DFT results

DFT (r2SCAN) predicts that IrTa3W2 [P4/mmm, no. 123] has an average partial charge on tantalum by Bader partitioning of 0.98 e, an average partial charge on tungsten by Bader partitioning of -0.68 e and an average partial charge on iridium by Bader partitioning of -1.56 e.

r²SCAN+rVV10 predicts that Rb2TaTe3 [P-1] has an average partial charge on rubidium by Bader partitioning of 0.81 e, an average partial charge on tantalum by Bader partitioning of 1.26 e and an average partial charge on tellurium by Bader partitioning of -0.96 e.

DFT (r2SCAN) predicts that AgCoH6Na2 [P-3m1, no. 164] has an average partial charge on sodium by Bader partitioning of 0.86 e, an average partial charge on cobalt by Bader partitioning of 0.35 e, an average partial charge on silver by Bader partitioning of 0.21 e and an average partial charge on hydrogen by Bader partitioning of -0.38 e.

DFT (r2SCAN) gives AsCu2NaSe4 [I-42m, no. 121] an average partial charge on sodium by Bader partitioning of 0.85 e, an average partial charge on copper by Bader partitioning of 0.44 e, an average partial charge on arsenic by Bader partitioning of 0.61 e and an average partial charge on selenium by Bader partitioning of -0.58 e.

DFT (r2SCAN) predicts that CoNi2CuAl4 [R-3m] has an average partial charge on cobalt by Bader partitioning of -1.97 e, an average partial charge on nickel by Bader partitioning of -1.98 e, an average partial charge on copper by Bader partitioning of -1.40 e and an average partial charge on aluminum by Bader partitioning of 1.83 e.

DFT (r2SCAN) gives As5Cu6Mg2 [I4/mmm, no. 139] an average partial charge on magnesium by Bader partitioning of 1.66 e, an average partial charge on copper by Bader partitioning of 0.19 e and an average partial charge on arsenic by Bader partitioning of -0.90 e.

DFT (r2SCAN) predicts that Fe3Pt2Rh3 [Pmmm, no. 47] has an average partial charge on iron by Bader partitioning of 0.78 e, an average partial charge on rhodium by Bader partitioning of -0.25 e and an average partial charge on platinum by Bader partitioning of -0.79 e.

DFT (r2SCAN) predicts that CaCoH6Li [F-43m, no. 216] has an average partial charge on lithium by Bader partitioning of 0.91 e, an average partial charge on calcium by Bader partitioning of 1.51 e, an average partial charge on cobalt by Bader partitioning of 0.29 e and an average partial charge on hydrogen by Bader partitioning of -0.45 e.

DFT (r2SCAN) predicts that Ce2PdPt2Sn3Yb [Amm2, no. 38] has an average partial charge on cerium by Bader partitioning of 1.49 e, an average partial charge on ytterbium by Bader partitioning of 1.45 e, an average partial charge on palladium by Bader partitioning of -1.00 e, an average partial charge on platinum by Bader partitioning of -1.58 e and an average partial charge on tin by Bader partitioning of -0.09 e.

DFT (r2SCAN) gives BaGaIn2Sn [Imm2, no. 44] an average partial charge on barium by Bader partitioning of 1.30 e, an average partial charge on indium by Bader partitioning of -0.21 e, an average partial charge on gallium by Bader partitioning of -0.31 e and an average partial charge on tin by Bader partitioning of -0.57 e.

r²SCAN+rVV10 gives Cl4F6Rh [P21/c, no. 14] an average partial charge on rhodium by Bader partitioning of 2.27 e, an average partial charge on chlorine by Bader partitioning of 0.22 e and an average partial charge on fluorine by Bader partitioning of -0.53 e.

DFT (r2SCAN) predicts that AlHfIr [Cmcm, no. 63] has an average partial charge on hafnium by Bader partitioning of 1.76 e, an average partial charge on iridium by Bader partitioning of -3.34 e and an average partial charge on aluminum by Bader partitioning of 1.58 e.

DFT (r2SCAN) gives Ti2FeCoPt2Al2 [P-4m2] an average partial charge on titanium by Bader partitioning of 1.48 e, an average partial charge on iron by Bader partitioning of -0.56 e, an average partial charge on cobalt by Bader partitioning of -0.60 e, an average partial charge on platinum by Bader partitioning of -2.72 e and an average partial charge on aluminum by Bader partitioning of 1.82 e.

DFT (r2SCAN) gives ordered AgTe0.5S1.5 [Cc, no. 9] an average partial charge on silver by Bader partitioning of 0.45 e, an average partial charge on tellurium by Bader partitioning of 1.20 e and an average partial charge on sulfur by Bader partitioning of -0.70 e.

DFT (r2SCAN) predicts that AlInLa2O6 [P21/c, no. 14] has an average partial charge on lanthanum by Bader partitioning of 2.14 e, an average partial charge on indium by Bader partitioning of 1.93 e, an average partial charge on aluminum by Bader partitioning of 2.59 e and an average partial charge on oxygen by Bader partitioning of -1.47 e.

r²SCAN+rVV10 predicts that LaPS4 [P21/m] has an average partial charge on lanthanum by Bader partitioning of 1.98 e, an average partial charge on phosphorus by Bader partitioning of 1.69 e and an average partial charge on sulfur by Bader partitioning of -0.92 e.